First-principles data

## InLa3S6 (Cmc2_1)
r2SCAN and r2SCAN+rVV10 results
remark: signs depend on the cell's orientation
electrons' part of the Pockels coefficient (r33): 0.92 pm/V
electrons' part of the Pockels coefficient (r13): -0.72 pm/V
electrons' part of the Pockels coefficient (r23): -0.66 pm/V
electrons' part of the Pockels coefficient (r51): -0.69 pm/V
electrons' part of the Pockels coefficient (r42): -0.62 pm/V

## largely disordered Zr3Al on an a-HfO2 substrate, with 7 interfacial O atoms per nm²
r2SCAN with HSE06 band edges results
remark: a learned potential made the glass; doubtful
hole barrier: 4.486 eV

## LaBiCu2O2S2 (P4mm)
GW (G₀W₀@r2SCAN) results
quasiparticle weight at valence top: 0.72
quasiparticle weight at conduction bottom: 0.79

## Y2Ga3Al (Fmmm)
DFT (r2SCAN) results
field gradient Vzz (Al): 0.69 ×10²¹ V/m²
field gradient's asymmetry (Al): 0.13
quadrupole coupling size (Al): 2.46 MHz
highest NQR line (Al): 0.736 MHz

## P5ScZr4 (I4/mmm)
DFT (r2SCAN) results
resistivity times mean free path along worst axis: 15.0 ×10⁻¹⁶ Ω m²

## TiO2 (titanium(IV) oxide) (Fd-3m)
DFT (r2SCAN) results
formation energy: -3.19 eV/atom
experiment: TiO2 (TiO2 type): formation enthalpy = -945 kJ/mol

## Cl2NiSiY2 (P3m1)
r2SCAN+rVV10 results
computed band gap: 0.00 eV

## BrMnSbSe2 (Pnma)
r2SCAN+rVV10 results
energy above hull: 0.0 meV/atom
cohesive energy: 3.34 eV/atom
density: 5.48 g/cm³
formation energy with spin-orbit coupling: -0.707 eV/atom

## ZrSi/InP(100) Schottky junction
r2SCAN with HSE06 band edges results
remark: this method failed a lab check: a barrier's change between two contacts on one III–V crystal; this method failed a lab check: a barrier's change between two nitrides or other such compounds on Si or Ge
electron barrier: 0.349 eV
hole barrier: 0.987 eV

## Ir2Zn2Ga (P4/mbm)
DFT (r2SCAN) results
quadrupole coupling size (Ga): 84.6 MHz
highest NQR line (Ga): 42.3 MHz

## monoclinic zirconium(IV) oxide, interstitial Co (Co_i) diffusion, q=+2, unpaired electrons: 1
DFT (r2SCAN) results
remark: If the spin changes on the way, to 3 unpaired electrons, the barrier in r2SCAN could be as low as 2.90 eV; If the spin changes on the way, to 3 unpaired electrons, the barrier in HSE06 could be as low as 2.59 eV
migration barrier (along [1 0 1]): 3.29 eV
upper bound on the migration barrier (in all three dimensions): 3.34 eV

## C3H11ClNOP (P-1)
r2SCAN+rVV10 results
bulk modulus: 16 GPa

## Cl6K2Np (C2/m)
r2SCAN+rVV10 results
magnetisation: 0.13 T

## HP-clinoenstatite magnesium metasilicate, -1% equibiaxial strain in (100)
DFT-PBEsol results
onset of strong absorption (10 per μm): 6.354 eV
reflectance at 589 nm: 7.526 %
refractive index at 589 nm: 1.756
extinction coefficient at 589 nm: 0.000
refractive index at 193 nm: 2.027
extinction coefficient at 193 nm: 0.156
experiment: unstrained MgSiO3 (clinoenstatite): refractive index = 1.654 (at 589 nm, single value for biaxial crystal)

## LaSSeTl (R3m)
r2SCAN+rVV10 shifted to the HSE06 gap results
computed onset above band gap: 0.63 eV
onset of direct absorption at 10 per μm: 3.50 eV
direct absorption at 589 nm: 0.00 per μm
efficiency of an ideal solar cell 0.5 μm thick by direct absorption: 3.6 %

## O6Sc2Sr3 (I4/mmm)
rigid-ion Morse (force field) results
lowest optical phonon at the zone centre (negative if imaginary): 60.20 cm⁻¹

## cadmoselite (cadmium(II) selenide)
HSE06 + SOC results
undoped conductivity over relaxation time (a, 900 K): 0.00058 ×10¹⁸ per Ω m s
undoped conductivity over relaxation time (c, 900 K): 0.00062 ×10¹⁸ per Ω m s

## Fe2Ni3 (C2/m)
DFT (r2SCAN) results
swelling on filling with N: 26.0 %
mean binding energy of N in the voids: -0.30 eV
N atoms taken up per formula unit: 2
energy above rivals once filled with N: 154 meV per atom
size of the change of volume for each N atom added: 7.21 Å³

## O4SnTi (I4_1md), O-site N, Wyckoff site 8b, x = 0, y = 0.2, z = 0.24, growth conditions minimizing the defect formation energy
r2SCAN with HSE06 band edges results
formation energy with Fermi level at valence band top (charge 0): 3.00 eV
formation energy with Fermi level at valence band top (charge -1): 4.61 eV

## hexagonal diamond elemental silicon (P6_3/mmc), [1-100]–[0001] shear strain: +1.5%
DFT-PBEsol results
lowest optical phonon at the zone centre (negative if imaginary): 93.22 cm⁻¹

## As2Ca2Ra (P-3m1), (11-20) facet, film thickness 4.9 Å
DFT-PBEsol results
surface energy: 0.63 J/m2

## AlSb3Sr3 (Cmce)
r2SCAN + SOC results
remark: The undoped crystal's own electrons and holes change the coefficient by 10 μV/K or more up to 10¹⁹ per cm³ at 900 K, and the second set's often at heavier doping and lower temperature too. Those values hang on the gap, and on giving electrons and holes the same relaxation time. r2SCAN usually makes a gap too narrow. HSE06 gives these bands a gap of 0.83 eV
undoped Seebeck coefficient (b, 300 K): -269 μV/K
undoped Seebeck coefficient (b, 600 K): -93 μV/K
undoped Seebeck coefficient (b, 900 K): -53 μV/K

## La4GeTeS2 (P2/m)
r2SCAN+rVV10 results
interband ε2 (3 eV): 5.8
interband ε2 (5 eV): 7.7

## amorphous SiO2/largely crystalline HfO2 with an oxide layer whose cations are 50% Sc and 50% Tc
DFT (r2SCAN) results
remark: a learned potential made the glass
threshold shift: -0.241 V
added thickness: 4.041 Å